First-principles data

| crystal | symmetry | system | method | remark | result |
|---|---|---|---|---|---|
| CuInS2 (110) (I-42d) grown on K2O (110) (Fm-3m) | - | - | r²SCAN+rVV10 with HSE06 band edges | - | valence offset (film less substrate) 0.332 eV; conduction offset (film less substrate) -1.70 eV |
| FePt (001) (P4/mmm)/PtP2 (100) (Pa-3) | - | - | r²SCAN+rVV10 | - | shortest distance across 2.28 Å; interface dipole -1.19 eV |
| hexagonal ZnNb2C | P63/mmc, #194 | - | r²SCAN | - | states at the Fermi level per eV per atom of its element (Nb 4d) 0.52; states at the Fermi level per eV per atom of its element (Zn 3d) 0.009; states at the Fermi level per eV per atom of its element (C 2p) 0.031 |
| monoclinic RhAlLi2O4 | P2/m, #10 | - | PBEsol | - | lowest optical phonon at the zone centre (negative if imaginary) 170.1 cm⁻¹ |
| monoclinic BiPt3SbSe2 | C2/m, #12 | - | r²SCAN | - | states at the Fermi level per eV per atom of its element (Pt 5d) 0.22; states at the Fermi level per eV per atom of its element (Bi 6s) 0.011; states at the Fermi level per eV per atom of its element (Bi 6p) 0.37; states at the Fermi level per eV per atom of its element (Sb 5s) 0.048; states at the Fermi level per eV per atom of its element (Sb 5p) 0.34; states at the Fermi level per eV per atom of its element (Se 4p) 0.16 |
| Mn6Ni16Si7 | Fm-3m | - | r²SCAN | - | vibrational free energy (50 K) 43 meV/atom; vibrational free energy (100 K) 41 meV/atom; vibrational free energy (200 K) 28 meV/atom; vibrational free energy (298 K) 6 meV/atom; vibrational free energy (600 K) -104 meV/atom; vibrational free energy (1000 K) -308 meV/atom |
| monoclinic C8H16Br4S2Te | P21/c, #14 | - | r²SCAN+rVV10 shifted to the HSE06 gap | - | refractive index at long wavelengths 2.16; electronic permittivity 4.68; refractive index at 589 nm 2.42; birefringence at long wavelengths 0.028; birefringence at 589 nm 0.178; onset of direct absorption at 1 per μm 2.64 eV |
| orthorhombic VAl2O4 | Pmmn, #59 | - | r²SCAN+U | - | volume 9.6 Å³ per atom |
| hexagonal beryllium sulfide | P63mc, #186 | evaluated at temperature T = 300 K | r²SCAN | - | frequency below which heat is carried (50%) 144 cm-1; frequency below which heat is carried (90%) 257 cm-1 |
| orthorhombic Ca2PN3 | Cmce, #64 | hole-type charge carriers | r²SCAN + SOC | - | Seebeck coefficient at 600 K (doping 1e+18 per cm³) 665 μV/K; Seebeck coefficient at 600 K (doping 1e+19 per cm³) 466 μV/K; Seebeck coefficient at 600 K (doping 1e+20 per cm³) 270 μV/K; Seebeck coefficient at 600 K (doping 1e+21 per cm³) 92 μV/K |
| orthorhombic AuAg3Ca4P4 | Imm2, #44 | - | PBEsol | - | volume 20.2 Å³ per atom |
| CaYbNi4Ge2 | P-6m2 | - | r²SCAN | - | interband ε2 (3 eV) 7.6; interband ε2 (5 eV) 5.8 |
| monoclinic PuNpRb2Se4 | P2/m, #10 | - | r²SCAN+rVV10 | - | site moments (Np) 3.73 μB; site moments (Pu) 4.87 μB |
| B0.62Ge0.2Ti0.18O1.69 glass | - | - | r²SCAN | a learned potential made the glass | static dielectric constant 5.613 |
| orthorhombic iridium(III) sulfide | Pbcn, #60 | - | revTPSS | - | volume 15.7 Å³ per atom |
| tetragonal AlW4V5 | P4/mmm, #123 | - | r²SCAN | - | density 11.7 g/cm³ |